intermetallic YRu₃AlSn in P6/mmm, #191 | optPBE-vdW | conventional cell volume: 222.2 Å³ | number of atoms in the cell: 12
barium manganese oxide (Ba₂MnO₃) in P3̄m1, #164 | r2SCAN meta-GGA | conventional cell volume (6 atoms): 103.2 Å³
strontium tin titanium oxide (SrSn₃Ti₄O₁₂) in Amm2, #38 | r2SCAN meta-GGA | conventional cell volume: 533.5 Å³ | number of formula units Z: 2
KSrGeNbO₆ in P4/nmm, #129 | r2SCAN meta-GGA | conventional cell volume: 235.8 Å³ | number of formula units Z: 2
TaNbSn in I4mm | GGA-PBEsol | conventional cell volume (6 atoms): 112.0 Å³ | volume per atom: 18.67 Å³
vanadium fluoride (VF₅) in P4/n, #85 | HSE06+D3 (remark: doubtful: two programs disagree under rVV10) | conventional cell volume (12 atoms): 177.6 Å³ | volume per atom: 14.80 Å³
cesium copper fluoride (CsCuF₆) in R3̄, #148 | r2SCAN meta-GGA | conventional cell volume (hexagonal axes, Z = 3): 393.3 Å³
HgZn₃S₂Te₂ in P1, #1 | MACE-MPA-0+D3(BJ) (machine-learned potential) | conventional cell volume (8 atoms): 200.9 Å³
vanadium beryllium boride (V₄BeB₄) in I4/mmm, #139 | r2SCAN meta-GGA | conventional cell volume (18 atoms): 164.3 Å³ | volume per atom: 9.130 Å³
intermetallic Mn₂Rh in Cmcm, #63 | r2SCAN meta-GGA | conventional cell volume (Z = 4): 167.8 Å³
Ba2SrSc in Pmmm | GGA-PBEsol | conventional cell volume: 173.6 Å³ | number of formula units Z: 1
In₂Al₂PAs₃ in Pmm2, #25 | GGA-PBEsol | conventional cell volume: 197.5 Å³ | number of atoms in the cell: 8
cesium rubidium potassium oxide (CsRbK₂O₄) in C2, #5 | GGA-PBEsol | conventional cell volume (16 atoms): 337.4 Å³
potassium manganese fluoride (KMnF₆) in P1̄, #2 | r2SCAN+U | conventional cell volume: 108.2 Å³ | number of atoms in the cell: 8
Ga9In3N2 in P-3m1 | HSE06 hybrid DFT | conventional cell volume (14 atoms): 260.6 Å³
mercury zinc sulfide (HgZn₃S₄) in Cm, #8 | GGA-PBEsol | conventional cell volume: 330.0 Å³ | number of atoms in the cell: 16 | volume per atom: 20.63 Å³